* orthorhombic AlPd₂Sr (No. 59): r2SCAN unit-cell volume 176.5 Å³, number of formula units Z 2